Computed values

crystal	symmetry	system	theory	remark	surface energy [J/m^2]
SrZnBiH (strontium zinc bismuth hydride)	P4/nmm, no. 129	(1 0 1) surface	r²SCAN	-	0.5
tungsten(VI) oxide(1 0 0) slab	P2_1, no. 4	-	r²SCAN	-	0.5
beryllium polonide(10-10) slab	P6_3mc, no. 186	-	r²SCAN	-	0.3
ε-Fe5Al8(2 1 1) slab	-	-	r²SCAN	-	1.7
Hf3Pt2CuInSn2(1 0 1) slab	Imm2, no. 44	-	r²SCAN	-	1.7
Ti3MoAl2	P-3m1	(10-10) surface, 11.6 Å film	MACE-MPA-0 (machine-learned potential)	-	2.0
intermetallic ZrNbMn2(1 1 0) slab	P4/mmm, no. 123	film 6.5 angstroms in thickness	optPBE-vdW	doubtful: it includes the strain energy of another functional's geometry	2.3
intermetallic MoCu(1 1 0) slab	P4/mmm, no. 123	film 9.0 angstroms in thickness	r2SCAN+SOC	-	2.6